CdHgZn4S6 (space group P3m1)
functional: DFT (PBEsol)
unit cell volume (12 atoms): 252.5 Å³

Mo3Mn3IrPd (space group Pm)
functional: PET-OMat-S (machine-learned potential)
unit cell volume (8 atoms): 108.9 Å³
volume per atom: 13.61 Å³

MoNiCu2 (space group P4mm)
functional: DFT (LDA)
unit cell volume: 46.75 Å³
number of atoms in the cell: 4

Al7TiV7BO28 (space group P1)
functional: hybrid DFT (HSE06)
unit cell volume: 490.2 Å³
number of formula units Z: 1